DFT results

Calculations on TaAlPt3 [Cmcm] with HSE06 hybrid DFT yield an electronic density of states near the Fermi level (within about 0.2 eV) of 0.251 states/eV per atom. With DFT (PBEsol), we obtain for BaLaAu2As2 [P-3m1] an electron-phonon resistivity at 300 K of 112.8 μΩ-cm. Calculations on half-Heusler ZrNiBi with r2SCAN meta-GGA yield an atomic volume of 20.2 Å3/atom. Calculations on F on O's site in Zn4B6O13 [I-43m] (site 24g at 0.14 0.14 0.42, in the growth that favours it most) with r2SCAN with HSE06 band edges yield an energy of defect formation with the Fermi level at the gap centre of 0.05 eV.